DFT results

r2SCAN+rVV10 predicts that trigonal MoB2S4 in P3m1, no. 156 has a volume per atom of 16 Å3/atom.
r²SCAN predicts that Mo3Mn in Cmmm has a volume per atom of 15 Å3/atom.